With HSE06, we obtain for V(Th) in ThBa3Se5S2 (Imm2, no. 44) (remark: further charges may be stable) a transition level ε(4+/3+) measured from the VBM of 0.08 eV, a transition level ε(4+/3+) measured down from the CBM of 2.40 eV, a transition level ε(3+/2+) measured from the VBM of 0.17 eV, a transition level ε(3+/2+) measured down from the CBM of 2.31 eV, a transition level ε(2+/1+) measured from the VBM of 0.30 eV and a transition level ε(2+/1+) measured down from the CBM of 2.18 eV. Calculations on Tm(Zn) in chalcopyrite ZnSiSb2 with r²SCAN+rVV10 with HSE06 band edges (remark: 4f levels left out) yield a transition level ε(1+/0) measured from the VBM of 0.74 eV, an acceptor ionization energy (0/1-) of 0.80 eV and a transition level ε(0/1-) measured down from the CBM of 0.38 eV.